DFT results

Compound & Symmetry & Case & Theory & Remark & Result \\
\hline
Tb$_2$Ti$_2$O$_5$S$_2$ & #139 & terbium-site magnesium & HSE06 & further charges may be stable; 4f levels left out & E(0/-) - E$_{VBM}$ 0.00 eV; E$_{CBM}$ - E(0/-) 1.89 eV \\
Co3GaN & Pm-3m & - & r2SCAN & - & imaginary part of the dielectric constant due to interband transitions at 0.5 eV 22; imaginary part of the dielectric constant due to interband transitions at 0.75 eV 15; imaginary part of the dielectric constant due to interband transitions at 1 eV 16; imaginary part of the dielectric constant due to interband transitions at 1.25 eV 21; imaginary part of the dielectric constant due to interband transitions at 1.5 eV 29; imaginary part of the dielectric constant due to interband transitions at 2 eV 19 \\